When YCeC2Br2 (No. 8) is calculated with HSE, the theoretical E_gap is 0.0 eV.
We ran r2SCAN0 on Sn2Sc2O7 (No. 227) and found that its theoretical E_gap is 5.7 eV.
We ran HSE on ZnPt2Fe (No. 123) and found that its theoretical E_gap is 0.0 eV.
When RhV8 (No. 139) (uniaxial strain ∥ [001]: -1.2%) is calculated with HSE, the theoretical E_gap is 0.0 eV.
When AlInSc2N4 (No. 6) (+1.5% biaxial strain in (010), no Poisson relaxation) is calculated with GW (G0W0 from HSE06), the theoretical E_gap is 3.0 eV.
We ran r²SCAN on Zn17Sm2 (No. 194) (remark: 4f levels left out) and found that its theoretical E_gap is 0.0 eV.
We ran HSE on AlNiPt2 (No. 123) and found that its theoretical E_gap is 0.0 eV.
We ran r2SCAN+rVV10 on C13H8BrN3O (No. 2) and found that its theoretical E_gap is 2.6 eV.